At the r²SCAN level, SrCu2O2 (I4_1/amd) shows a conventional cell volume (Z = 4) of 292.0 Å³.
At the WC level, NaPbRhH6 (F-43m) shows a cell volume of 398.1 Å³, a number of atoms in the cell of 36 and a volume per atom of 11.06 Å³.
According to GGA-PBEsol, InGa2AlS6 (R3) has a volume of the unit cell (hexagonal axes) of 559.2 Å³ and a number of atoms in the cell of 30.
At the PBEsol+D3 level, RbAlSe2 (C2/c) shows a unit cell volume (16 atoms) of 482.3 Å³ and a volume per atom of 30.14 Å³.
At the MACE-MPA-0 (machine-learned potential) level, In2Al8P5Sb5 (Cm) shows a volume of the unit cell of 1028 Å³ and a number of atoms in the cell of 40.
According to BEEF-vdW, WReS2Te2 (Cm) has a unit cell volume (24 atoms) of 554.7 Å³.
At the GFN1-xTB (tight binding) level, fluorite-type nickel disilicide shows a unit cell volume of 179.6 Å³ and a number of atoms in the cell of 12.
According to r²SCAN, Sr8Cu2Au (C2/m) has a unit cell volume (22 atoms) of 961.2 Å³.
According to r²SCAN, HfTa2Fe3 (P4/mmm) has a unit cell volume of 88.45 Å³ and a number of formula units Z of 1.
According to vdW-DF3-opt1, Ti3Cu4Sn2 (P-62m) has a cell volume V of 140.8 Å³ and a number of formula units Z of 1.
According to MACE-MPA-0 (machine-learned potential), Li2NbBiO6 (R3) has a unit cell volume (hexagonal axes, 30 atoms) of 373.3 Å³.
At the r²SCAN level, ZnPtTeO6 (P4_2nm) shows a volume of the unit cell of 197.8 Å³ and a number of formula units Z of 2.
At the r²SCAN level, MgBe3Se4 (P-43m) shows a cell volume (Z = 1) of 155.4 Å³ and a volume per atom of 19.42 Å³.
At the r²SCAN+U level, Cs3NiCl5 (P2_1/m) shows a unit cell volume (Z = 2) of 573.8 Å³.
At the r²SCAN level, K6CuF12 (R-3) shows a unit cell volume (hexagonal axes) of 1028 Å³ and a number of atoms in the cell of 57.
At the PBE+D3(BJ) level, indium phosphide shows a cell volume of 206.7 Å³ and a number of formula units Z of 4.